Within r2SCAN+SOC, Ba9Sc2Si6O24 in #148 is found to have a r2SCAN gap with the coupling of 4.99 eV.

BaYAgTe3 in #11 was studied in r2SCAN+SOC, where its r2SCAN gap with the coupling equals 0.73 eV.

CuBeGaSe3 in #8 was studied in r2SCAN+SOC, where its r2SCAN gap with the coupling equals 1.03 eV.

PtSiSb in Pbca was studied in r2SCAN+SOC, where its r2SCAN gap with the coupling equals 0.23 eV.

Within r2SCAN+SOC, C6H8N10O10 in P-1 is found to have a r2SCAN gap with the coupling of 2.57 eV.

rubidium hexafluoroscandate (Rb3ScF6) in #225 was studied in r2SCAN+SOC, where its r2SCAN gap with the coupling equals 7.06 eV.

Within r2SCAN+SOC, C10H7F3O3 in #2 is found to have a r2SCAN gap with the coupling of 2.96 eV.

Within r2SCAN+SOC, (H3O)In(HPO3)2 in P63mc is found to have a r2SCAN gap with the coupling of 4.77 eV.

Within r2SCAN+SOC, C16H15FO4 in #2 is found to have a r2SCAN gap with the coupling of 2.58 eV.

LiAgHg2Br6 in #148 was studied in r2SCAN+SOC, where its r2SCAN gap with the coupling equals 1.60 eV.

Within r2SCAN+SOC, Sr2ZnMoN4 in #59 is found to have a r2SCAN gap with the coupling of 1.71 eV.

Within r2SCAN+SOC, Re4Si7 in Cm is found to have a r2SCAN gap with the coupling of 0.08 eV. As measured, ReSi1.75 (alloy, triclinic, P1) has a band gap of 0.12 eV (298 K, indirect, optical measurements).